Computed values

Task: estimate the r²SCAN result for the point defect Oᵢ in Al1 B18 Ti8 (No. 191).
Answer: Eb of one added O atom -0.84 eV, partial atomic volume of a single added O atom 10.3 Å^3 and change in the cell's net magnetic moment due to a single oxygen interstitial 0.00 Bohr magnetons

Task: estimate the r2SCAN+U result for interstitial O in La4Co3FeO12 (P-1).
Answer: Eb of one added O atom -1.37 eV, partial atomic volume of a single added O atom 10.9 Å^3, change in the cell's net magnetic moment due to a single oxygen interstitial 0.00 Bohr magnetons and absolute value of the volume change upon addition of a single oxygen atom 10.95 Å^3